Simulation summary

formula; symmetry; case; method; remark; result
α-Bi2O5Se; -; -; r2SCAN+rVV10; -; bulk modulus B0 51 GPa
YSF(10-10) (P63/mmc) covered by Au(100) (Fm-3m); -; -; r2SCAN+rVV10 with HSE06 band edges; this method failed a lab check: a barrier's change between two metals on one substrate; "n-type Schottky barrier 1.36 eV; p-type Schottky barrier 2.18 eV"
monoclinic Mo4Ni3LiO16; P2; -; r2SCAN; -; formation energy -1.87 eV atom⁻¹
tetragonal Ni4HfP2; P42/mnm; -; r2SCAN; -; "shear modulus μ 86.2 GPa; elastic modulus 228 GPa; ν 0.32; ρ_calc 9.46 g/cm3; bulk modulus (K) 215 GPa; universal elastic anisotropy (AU) 0.14"
bilayer with MoSTe on top of WSTe; -; -; r2SCAN+rVV10 with HSE06 band edges; -; CBM of the top layer relative to the bottom layer -0.292 eV
monoclinic Zn2AuPd8; C2/m; -; r2SCAN; -; N(EF) 0.69 per eV per atom
bilayer with MoTeS on top of PdSe2; -; -; r2SCAN+rVV10; -; "interlayer binding energy per unit area 16.3 meV Å⁻²; d_int 3.21 Å; interfacial dipole 0.101 eV"
trigonal SnTi2O6; P-31m; holes; r2SCAN + SOC; -; "maximum power factor divided by relaxation time at 300 K 14 ×10¹⁰ W/(m K² s); maximum power factor divided by relaxation time at 600 K 39 ×10¹⁰ W/(m K² s); maximum power factor divided by relaxation time at 900 K 52 ×10¹⁰ W/(m K² s)"
orthorhombic Co2FeY2(001) slab; Immm; -; r2SCAN; -; workfunction 2.51 eV
monoclinic Mn17Sc2C2; C2/m; -; r2SCAN; -; formation energy -0.04 eV atom⁻¹
tetragonal Rh2CaAs2; I4/mmm; -; r2SCAN; -; "CIELAB lightness L* 77; CIE 1976 a* coordinate -1; CIELAB b* (+ yellow, − blue) 6; C* 6"
hexagonal RhAuO2; P63/mmc; -; r2SCAN; -; "Pugh ratio (K/G) 3.70; longitudinal wave speed cL 4.87 km/s; shear wave velocity 2.17 km/s; vm 2.45 km/s; TD 312 K; lower limit of lattice thermal conductivity 0.94 W/(m·K)"